Calculated properties

When Ga1 Nb1 O5 Sr1 in C2/c, monoclinic is calculated with r2SCAN shifted to the HSE06 gap, the refractive index along the b axis at 589 nm is 2.01, the n(589 nm) nearly ⊥ bc is 2.03 and the index of refraction at 589 nm for light polarized 5° from the c-axis is 2.06.
We ran r2SCAN shifted to the HSE06 gap on CuAlTeS in Cc and found that its refractive index along the c axis at 589 nm is 2.84, its refractive index along the b axis at 589 nm is 2.86 and its refractive index n at 589 nm for polarisation normal to (100) is 2.87.
We ran r2SCAN shifted to the HSE06 gap on B1 Ca1 O4 Sc1 in Pnma, orthorhombic and found that its index of refraction along a at a wavelength of 589 nm is 1.81, its refractive index along the b axis at 589 nm is 1.79 and its refractive index along the c axis at 589 nm is 1.80.
We ran r2SCAN+rVV10 shifted to the HSE06 gap on Np3 S8 Sn1 Tl2 in R3m, rhombohedral and found that its ordinary refractive index at 589 nm is 2.98 and its refractive index along the c axis at 589 nm is 2.82.
When Sr3La4O9 in Cc is calculated with r2SCAN shifted to the HSE06 gap, the refractive index along the c axis at 589 nm is 2.01, the refractive index along the b axis at 589 nm is 2.03 and the refractive index n at 589 nm for polarisation normal to (100) is 2.03.
When AuSe4S2Br2 in P-1 is calculated with r2SCAN+rVV10 shifted to the HSE06 gap, the n(589 nm) nearly ⊥ bc is 2.72, the n (λ = 589 nm, E at 34° to b) is 3.20 and the index of refraction at 589 nm for light polarized 12° from the c-axis is 3.58.
We ran r2SCAN shifted to the HSE06 gap on Ba3 Np2 O9 Zn1 in P-3m1, trigonal and found that its ordinary refractive index at 589 nm is 2.15 and its refractive index along the c axis at 589 nm is 2.16.
When C34H42Si4 in P-1 is calculated with r2SCAN+rVV10 shifted to the HSE06 gap, the n (λ = 589 nm, E at 50° to b) is 1.52, the index of refraction at 589 nm for light polarized 36° from the c-axis is 2.06 and the n(589 nm) at 38° from the a axis is 2.45.
When Ag2 Au1 P1 S4 in Fmm2, orthorhombic is calculated with r2SCAN shifted to the HSE06 gap, the index of refraction along a at a wavelength of 589 nm is 2.92, the refractive index along the b axis at 589 nm is 2.71 and the refractive index along the c axis at 589 nm is 2.69.
We ran r2SCAN+rVV10 shifted to the HSE06 gap on C5H4N4O in C2/c, monoclinic and found that its refractive index along the b axis at 589 nm is 1.70, its n(589 nm) nearly ⊥ bc is 1.89 and its index of refraction at 589 nm for light polarized 5° from the c-axis is 2.12.
When Fe1 Na1 O8 P2 in P-1, triclinic is calculated with r2SCAN+U shifted to the HSE06 gap, the index of refraction at 589 nm for light polarized 20° from the c-axis is 1.68, the n (λ = 589 nm, E at 21° to b) is 1.73 and the n(589 nm) at 39° from the a axis is 1.81.
When C14H10CdN12S2 in P21/c, monoclinic is calculated with r2SCAN+rVV10 shifted to the HSE06 gap, the index of refraction at 589 nm for light polarized 6° from the c-axis is 1.61, the n(589 nm) nearly ⊥ bc is 2.01 and the refractive index along the b axis at 589 nm is 2.06.
We ran r2SCAN+U shifted to the HSE06 gap on Fe2 Mo3 Na1 O12 in P-1, triclinic and found that its n (λ = 589 nm, E nearly ⊥ ab) is 1.89, its n (λ = 589 nm, E at 7° to b) is 2.11 and its n(589 nm) nearly ⊥ bc is 2.16.
We ran r2SCAN shifted to the HSE06 gap + SOC on O6 Pa1 Pb2 Sc1 in C2/m, monoclinic and found that its index of refraction at 589 nm for light polarized 5° from the c-axis is 2.43, its refractive index along the b axis at 589 nm is 2.45 and its n(589 nm) nearly ⊥ bc is 2.52.
We ran r2SCAN shifted to the HSE06 gap on Ca2V2O7(O2) in C2/c and found that its refractive index along the b axis at 589 nm is 1.81, its n(589 nm) at 11° from the a axis is 1.85 and its index of refraction at 589 nm for light polarized 36° from the c-axis is 1.90.
We ran r2SCAN+U shifted to the HSE06 gap on CaFeTeO6 in P-31c and found that its ordinary refractive index at 589 nm is 2.04 and its refractive index along the c axis at 589 nm is 2.03.